Simulation summary

## AlGaP₂ (#115), V_Al center
r2SCAN with HSE06 band edges results
remark: further charges may be stable
PL band width W(300 K) for hole capture by the 0 state: 0.32 eV

## defect chalcopyrite ZnIn₂Se₄ (100) on top of chalcopyrite MgGeAs₂ (100)
r2SCAN+rVV10 with HSE06 band edges results
valence band step from MgGeAs₂ to ZnIn₂Se₄: -0.56 eV
conduction band step from MgGeAs₂ to ZnIn₂Se₄: -0.26 eV

## dilithium cyanamide (Li₂CN₂) (#166)
PBEsol results
calculated Eg^dir: 4.162 eV

## NbTaCS₂ (#156)
r2SCAN+rVV10 results
imaginary part of the interband dielectric function at 0.5 eV: 54
imaginary part of the interband dielectric function at 0.75 eV: 22
imaginary part of the interband dielectric function at 1 eV: 6.7
imaginary part of the interband dielectric function at 1.25 eV: 3.9
imaginary part of the interband dielectric function at 1.5 eV: 3.2
imaginary part of the interband dielectric function at 2 eV: 3.4

## InZnPS (#160)
r2SCAN results
remark: signs depend on the cell's orientation
second-harmonic generation coefficient d33: 46.3 pm/V
second-harmonic generation coefficient d22: -18.7 pm/V
second-harmonic generation coefficient d31: -8.84 pm/V

## Be₂MgSe₃ (#9)
r2SCAN results
dimensionless Fröhlich hole–LO-phonon coupling strength: 0.96
Fröhlich α for electrons: 0.63

## chalcopyrite silver aluminium diselenide, ε_[110] = +0.8%, uniaxial
r2SCAN results
strong-absorption edge at α = 10 × 10⁴ cm⁻¹: 3.290 eV
optical reflectivity at a wavelength of 589 nm: 21.78 %
refractive index at a wavelength of 589 nm: 2.746
imaginary part of the refractive index at 589 nm: 0.104
refractive index at a wavelength of 193 nm: 2.472
imaginary part of the refractive index at 193 nm: 1.633
observed: unstrained AgAlSe2 (chalcopyrite, I-42d): refractive index = 2.47

## MnCa₂I₆ (#148)
r2SCAN+U+rVV10 results
energy above the hull (EAH): 10 meV per atom
crystallographic density Dx: 4.34 g/cm^3
formation energy per atom including spin-orbit coupling: -1.486 eV/atom

## Ag2InGaS4 (I-4), In on Ag's site, site 2a at 0 0 0, in the growth that favours it most
r2SCAN with HSE06 band edges results
defect formation energy ΔHD,q (q = +2, EF = EV): -1.18 eV
defect formation energy ΔHD,q (q = 0, EF = EV): 1.92 eV

## SnAlMo₃Nb₃ (#146), (123̄2) face
r2SCAN results
surface energy per unit area: 2.5 J m⁻²

## AuPt₂Mg₃ (#123)
r2SCAN+SOC results
mean atomic volume: 16 Å^3/atom

## Cd2Ge2AsP3 (C2)
r2SCAN results
remark: signs depend on the cell's orientation
e34: 0.02 C m⁻²
e36: 0.09 C m⁻²

## caesium tetrafluoroberyllate (Cs₂BeF₄) (#62), n-type conduction
HSE06 + spin-orbit coupling results
maximum power factor divided by relaxation time at room temperature: 2.8 ×10¹⁰ W/(m K² s)
maximum power factor divided by relaxation time at 600 K: 7.7 ×10¹⁰ W/(m K² s)
maximum power factor divided by relaxation time at 900 K: 14 ×10¹⁰ W/(m K² s)

## FeCu₂SiSe₄ (#42)
r2SCAN results
highest spin moment of any atom: 3.364 Bohr magnetons

## rock-salt RbCl (Fm-3m)
r2SCAN results
εs: 5
observed: static permittivity = 5.2 (NaCl type)

## Sn₂AgMgSr (#119), ε_[001] = +1.5%, uniaxial
HSE03 results
remark: without LO-TO splitting
maximum zone-center phonon frequency (no LO-TO splitting): 228 cm-1

## AlZn₂PtSr (#44)
r2SCAN results
principal component of the electric field gradient at the strontium site: 4.49 ×10²¹ V/m²
ηQ(Sr): 0.34
absolute value of the nuclear quadrupole coupling constant of strontium: 33.1 MHz
maximum strontium nuclear quadrupole resonance (NQR) frequency: 5.46 MHz
principal component of the electric field gradient at the aluminum site: 1.80 ×10²¹ V/m²
ηQ(Al): 0.06

## Ti2Pd9Sn (P4/mmm)
r2SCAN results
wavelength of the dip in R(λ): 450 nm
reflectivity at the bottom of the spectral dip: 61 %

## VSrSeO₆ (#163)
r2SCAN results
K0: 113 GPa

## BiIn2SbTe6 (Cm), +6.75% shear strain between [100] and [010]
rVV10 results
lowest ω_opt(Γ) (< 0 if imaginary): 25.83 cm-1

## CoLaSi (#129)
r2SCAN+rVV10 results
La RMS displacement per axis at 298 K: 0.080 Å
Co RMS displacement per axis at 298 K: 0.078 Å
Si RMS displacement per axis at 298 K: 0.082 Å

## HfB2O5 (P21/c), at 300 K
r2SCAN results
ω at 50% κph accumulation (100 nm grains): 96 cm-1
ω at 90% κph accumulation (100 nm grains): 422 cm-1

## perovskite ytterbium orthochromite
TASK results
remark: 4f levels left out; 4f moments left out
calculated largest energy gap near the Fermi level: 1.701 eV
calculated highest occupied to lowest unoccupied eigenvalue gap: 1.701 eV

## InCu₆Y₁₂ (#204)
r2SCAN results
calculated electronic band gap: 0.0 eV